- CaYPt$_4$In$_2$ in P$\bar{6}$m2, hexagonal: DFT (r2SCAN) width of hyperbolic range 0.00 eV, mean interband ε2 from 800 to 2500 nm 41
- ZrRh$_3$Ga$_2$ in P$\bar{3}$m1, trigonal: DFT (r2SCAN) nearest neighbours (Rh–Ga) 2.50 Å, nearest neighbours (Zr–Rh) 2.71 Å